When monoclinic Ag5F (silver fluoride) (space group Cm) is calculated with DFT-r2SCAN, the interband imaginary permittivity ε″ at 0.5 eV is 25, the interband imaginary permittivity ε″ at 0.75 eV is 39, the interband imaginary permittivity ε″ at 1 eV is 21, the interband imaginary permittivity ε″ at 1.25 eV is 12, the interband imaginary permittivity ε″ at 1.5 eV is 9.1 and the interband imaginary permittivity ε″ at 2 eV is 5.0.

When triclinic TlAl7W12O48 (thallium aluminum tungsten oxide) (space group P1) is calculated with DFT-r2SCAN, the density ρ is 5.28 g/cm³, the decomposition energy (negative if stable) is 22 meV/atom and the cohesion energy is 6.30 eV/atom.

We ran DFT-r2SCAN on the (100) surface of Hf2Ta2C3 (space group C2/m) (ending in half a plane of C over HfTa) and found that its E_vac − E_F is 4.91 eV.

When C on As's site in SrZnAsF (space group P4/nmm) is calculated with DD-RSH-CAM (remark: further charges may be stable), the (-1/0) acceptor level above the valence band is 0.70 eV and the (-1/0) acceptor level below the conduction band is 1.25 eV.

When rhombohedral KAlSe2 (potassium aluminum selenide) (space group R-3m) is calculated with BEEF-vdW, the formation energy from the elements is -1.01 eV/atom.

When Pd15AlSn4 (space group P4/mmm) is calculated with DFT-r2SCAN, the Fermi-level density of states is 0.49 per eV per atom.

We ran WC on a (001) slab of tetragonal Ba2NiO4 (barium nickel oxide) (space group I4/mmm) (film 6.4 angstroms in thickness) and found that its average DOS within approximately ±0.2 eV of the Fermi level is 0.969 states/eV per atom.

When monoclinic Sr5SiO4Br6 (space group C2/c) is calculated with DFT-r2SCAN, the calculated E_g is 5.03 eV.

We ran r²SCAN+rVV10 on orthorhombic La6GeS4 (space group Cmcm) and found that its mean net atomic charge of La from Bader analysis is 1.39 e, its mean net atomic charge of Ge from Bader analysis is -2.01 e and its mean net atomic charge of S from Bader analysis is -1.59 e.

When Ca2CeWO6 (space group R-3) is calculated with r²SCAN+U, the net spin moment is 0.20 Bohr magnetons per atom.

When monoclinic Y2Ni3Ge2 (yttrium nickel germanide) (space group C2/m) is calculated with DFT-r2SCAN, the CIELAB lightness L* is 77, the redness (a*) is -4, the b* value is 9 and the chroma C* is 10.

We ran DFT-r2SCAN on rhombohedral NbCu3TeSe3 (space group R3m) (temperature: 600 K) and found that its median mean free path of heat carriers is 35 nm, its v_median of heat-carrying phonons is 1.9 km/s and its thermal-conductivity-weighted median phonon lifetime is 15 ps.